We ran TASK on Ca2SCl2 (P-3m1) and found that its theoretical energy band gap is 5.2 eV.